{"formula": "CdBe3Te4", "sg": "I-42m, #121", "case": "(102) facet", "xc": "DFT (r2SCAN)", "surface ionization potential [eV]": 5.56}
{"formula": "molybdenum sulfide selenide", "sg": "P-3m1, #164", "case": "(0001) facet, outermost layer Se, subsurface Mo, from the bulk band edges", "xc": "r²SCAN+rVV10", "surface ionization potential [eV]": 4.81}
{"formula": "MgHgCd2S4", "sg": "I-42m, #121", "case": "(101) facet, outermost layer half a plane of Hg, subsurface S, from the bulk band edges", "xc": "r²SCAN+rVV10", "surface ionization potential [eV]": 6.73}
{"formula": "strontium metaborate", "sg": "Pbcn, #60", "case": "(010) facet, outermost layer 2 O, subsurface 2 B, from the bulk band edges", "xc": "hybrid DFT (HSE06)", "surface ionization potential [eV]": 7.70}